HfV2Ga4 in I4/mmm by r2SCAN => unit cell volume 214.6 Å³, number of formula units Z 2
gamma-InSe in R3m by r2SCAN+D3(BJ) => unit cell volume (hexagonal axes, 12 atoms) 354.8 Å³
Cr3Au in Pm-3n by AM05 => unit cell volume 100.7 Å³, number of formula units Z 2, volume per atom 12.58 Å³
CuNbO3 in R-3 by r2SCAN => unit cell volume (hexagonal axes, Z = 6) 341.1 Å³
Li3TbY2Se6 in C2/m by r2SCAN => unit cell volume (Z = 2) 558.0 Å³
Ba2NpSe4 in Pbam by r2SCAN+rVV10 => unit cell volume 459.2 Å³, number of formula units Z 2, volume per atom 32.80 Å³
WMoSTe3 in P2_1/m by r2SCAN+rVV10 => unit cell volume 289.1 Å³, number of atoms in the cell 12
Ba2Ag3Ga in Pmm2 by BEEF-vdW => unit cell volume 185.3 Å³, number of formula units Z 1
AlGa3N2AsP in Cm by r2SCAN => unit cell volume (Z = 2) 249.8 Å³
LiAg2TaSe4 in P-42m by PBEsol => unit cell volume (Z = 1) 229.5 Å³
AgAu3O2 in R-3m by PBEsol => unit cell volume (hexagonal axes) 309.8 Å³, number of formula units Z 3, volume per atom 17.21 Å³
VIrZn2 in F-43m by r2SCAN => unit cell volume 216.0 Å³, number of formula units Z 4, volume per atom 13.50 Å³